First-principles data

RuWCN (space group P-6m2) by GGA-PBEsol => cell volume V (Z = 2) 80.11 Å³
Fr2K3H5 (space group C2/m) by r²SCAN+rVV10 => unit cell volume 533.2 Å³, number of atoms in the cell 20
Si3O4 (space group Pbam) by MACE-MPA-0 (machine-learned potential) => unit cell volume (Z = 2) 148.8 Å³
TiSn (space group I4/mmm) by GGA-PBEsol => conventional cell volume 168.3 Å³, number of atoms in the cell 8, volume per atom 21.04 Å³
KMoBr6 (space group C2/c) by r²SCAN+U+rVV10 => conventional cell volume (32 atoms) 982.7 Å³
AlBP2 (space group Pmn21) by PET-OMat-S (machine-learned potential) => volume of the conventional unit cell 127.2 Å³, number of atoms in the cell 8, volume per atom 15.89 Å³
Fr2CaH4 (space group I4/mmm) by r²SCAN => volume of the conventional unit cell 339.4 Å³, number of atoms in the cell 14
HB4O5F3 (space group P1) by r²SCAN => unit cell volume 118.2 Å³, number of formula units Z 1, volume per atom 9.090 Å³